Formula, Symmetry, Theory, Result
WSi, P213, r2SCAN, unit cell volume (Z = 4) 114.8 Å³
AcSiBr, R-3m, r²SCAN+rVV10, "unit cell volume (hexagonal axes, 18 atoms) 538.9 Å³"
rhombohedral bismuth(III) selenide, -, LDA, "unit cell volume (hexagonal axes, Z = 3) 408.7 Å³"
K2PtF6, P-3m1, r2SCAN, unit cell volume 131.8 Å³; number of atoms in the cell 9
LaPd2GeSb, P4/nmm, PET-OMat-S (machine-learned potential), unit cell volume (10 atoms) 214.5 Å³; volume per atom 21.45 Å³
Al2SnTe, I-42d, LAK, unit cell volume (16 atoms) 506.9 Å³
Ti3InZn2, P4/mmm, LDA, unit cell volume 92.59 Å³; number of atoms in the cell 6
Zr2CdC, P63/mmc, r2SCAN, unit cell volume (8 atoms) 147.0 Å³; volume per atom 18.38 Å³
Ti2AlB2, P63/mmc, r2SCAN, unit cell volume (10 atoms) 120.0 Å³; volume per atom 12.00 Å³
Fe2AlGe2, P-4c2, r2SCAN, unit cell volume 286.8 Å³; number of formula units Z 4
Zn3InGaO6, R3m, PET-OMat-S+D3(BJ) (machine-learned potential), unit cell volume (hexagonal axes) 398.0 Å³; number of formula units Z 3
Ba6IrO, P-31m, SevenNet-l3i5 (machine-learned potential), unit cell volume 420.6 Å³; number of formula units Z 1
CaY2Se2S2, P2/m, r2SCAN, unit cell volume 189.6 Å³; number of atoms in the cell 7; volume per atom 27.08 Å³
OsAs4, C2221, r2SCAN, unit cell volume (Z = 4) 380.8 Å³; volume per atom 19.04 Å³
PtAu4Ag, Cmc21, PBEsol, unit cell volume 397.6 Å³; number of atoms in the cell 24
Sr2Cu5Zn5, Pmmm, r2SCAN, unit cell volume 203.2 Å³; number of atoms in the cell 12
K2PtO2, Cmc21, r2SCAN, unit cell volume (20 atoms) 335.0 Å³
Mo2SeTe3, P21/m, rev-vdW-DF2, unit cell volume (12 atoms) 295.7 Å³
CdHg2Te3, Cmc21, HSE06, unit cell volume 849.7 Å³; number of atoms in the cell 24; volume per atom 35.40 Å³
PbSb2O6-type strontium metaantimonate, P-31m, r²SCAN+rVV10, unit cell volume 129.2 Å³; number of formula units Z 1
Hf4NiGe4, Pnma, PBEsol, unit cell volume (36 atoms) 612.7 Å³
In4AlP4As, Cm, PBE, unit cell volume 515.3 Å³; number of atoms in the cell 20; volume per atom 25.77 Å³
MgScCu2, Fm-3m, TM, unit cell volume (Z = 4) 250.8 Å³
Sr2Ca2Al6O13, Fmm2, PBEsol, unit cell volume 1421 Å³; number of atoms in the cell 92